Simulation summary

| Crystal | Symmetry | Method | Remark | Bulk over shear modulus | Longitudinal sound speed [km/s] | Transverse sound speed [km/s] | Mean sound speed [km/s] | Debye temperature [K] | Minimum lattice thermal conductivity [W/(m K)] |
|---|---|---|---|---|---|---|---|---|---|
| xenon difluoride | I4/mmm | r2SCAN+rVV10 | - | 1.65 | 2.61 | 1.51 | 1.68 | 183 | 0.42 |
| ZnAlSbTe | R3m | r2SCAN+rVV10 | - | 1.88 | 4.32 | 2.41 | 2.68 | 261 | 0.54 |
| MgRh6Cu | C2/m | DFT (r2SCAN) | metallic, and in good metals electrons carry most of the heat | 2.18 | 5.78 | 3.08 | 3.44 | 428 | 1.2 |
| TiAuZn6 | P4/mmm | DFT (r2SCAN) | metallic, and in good metals electrons carry most of the heat | 2.42 | 4.44 | 2.29 | 2.57 | 312 | 0.84 |
| Y4ZnIn3 | P4/mmm | DFT (r2SCAN) | metallic, and in good metals electrons carry most of the heat | 1.83 | 4.20 | 2.36 | 2.63 | 266 | 0.57 |
| WFe2Pt9 | P4/mmm | DFT (r2SCAN) | metallic, and in good metals electrons carry most of the heat | 2.55 | 4.53 | 2.30 | 2.57 | 311 | 0.84 |
| La2MgIr2 | C2/c | DFT (r2SCAN) | metallic, and in good metals electrons carry most of the heat | 2.89 | 3.54 | 1.72 | 1.93 | 201 | 0.47 |
| Ba3Fe2MoO9 | P-3m1 | r2SCAN+U | - | 1.97 | 6.15 | 3.38 | 3.77 | 475 | 1.3 |
| platinum monoboride | P-1 | DFT (r2SCAN) | metallic, and in good metals electrons carry most of the heat | 3.05 | 4.74 | 2.27 | 2.55 | 334 | 1.0 |
| Y8AsP4S3 | R-3m | DFT (r2SCAN) | metallic, and in good metals electrons carry most of the heat | 1.45 | 6.15 | 3.69 | 4.08 | 430 | 0.94 |
| Y2Pt6B | R-3m | DFT (r2SCAN) | metallic, and in good metals electrons carry most of the heat | 4.22 | 4.04 | 1.71 | 1.94 | 227 | 0.64 |
| barium metavanadate | P-31m | DFT (r2SCAN) | - | 3.25 | 5.53 | 2.59 | 2.91 | 363 | 1.0 |
| WPtAu | P4/nmm | DFT (r2SCAN) | metallic, and in good metals electrons carry most of the heat | 3.92 | 3.89 | 1.70 | 1.92 | 226 | 0.63 |
| Ta4Au | Fmmm | DFT (r2SCAN) | metallic, and in good metals electrons carry most of the heat | 4.02 | 3.93 | 1.70 | 1.92 | 219 | 0.60 |
| Ca3Si2As4 | C2/c | DFT (r2SCAN) | - | 1.42 | 5.24 | 3.15 | 3.49 | 360 | 0.77 |
| W2MoMn3B4 | Amm2 | DFT (r2SCAN) | metallic, and in good metals electrons carry most of the heat | 1.39 | 6.92 | 4.20 | 4.64 | 636 | 1.8 |
| 3R-MoSeS | R3m | r2SCAN+rVV10 | - | 1.44 | 4.19 | 2.52 | 2.79 | 310 | 0.72 |
| SrCo4Ge6 | I-42m | DFT (r2SCAN) | metallic, and in good metals electrons carry most of the heat | 2.01 | 5.37 | 2.94 | 3.27 | 391 | 1.0 |
| Ba2SrIn2Sb4 | C2/m | r2SCAN+rVV10 | metallic, and in good metals electrons carry most of the heat | 2.08 | 3.16 | 1.71 | 1.91 | 174 | 0.34 |
| Mg2PdZn3 | R-3m | DFT (r2SCAN) | metallic, and in good metals electrons carry most of the heat | 1.64 | 5.27 | 3.05 | 3.39 | 401 | 1.0 |
| FeAu2CrS4 | P-3m1 | DFT (r2SCAN) | - | 2.56 | 4.42 | 2.24 | 2.51 | 285 | 0.72 |
| Hf2FeCoIr2Al2 | P-4m2 | DFT (r2SCAN) | metallic, and in good metals electrons carry most of the heat | 1.85 | 5.25 | 2.94 | 3.27 | 398 | 1.0 |
| Sc5BiSb4 | Immm | r2SCAN+rVV10 | metallic, and in good metals electrons carry most of the heat | 1.74 | 4.57 | 2.61 | 2.90 | 293 | 0.63 |
| SrCaSnN | Cmcm | DFT (r2SCAN) | metallic, and in good metals electrons carry most of the heat | 1.51 | 4.51 | 2.67 | 2.96 | 306 | 0.66 |